[r2SCAN meta-GGA] Pd4Se in P-42_1c, No. 114: photon-energy span of the hyperbolic band = 0.00 eV, CIE 1976 a,b chroma = 4, perceptual lightness L* = 75, a* = 4, b* color value (+ yellow, − blue) = 3, lowest principal plasma energy = 2.30 eV
[r²SCAN+rVV10] delta-MoN in P63mc: photon-energy span of the hyperbolic band = 0.00 eV, CIE 1976 a,b chroma = 4, perceptual lightness L* = 78, a* = 3, b* color value (+ yellow, − blue) = 3, lowest principal plasma energy = 3.40 eV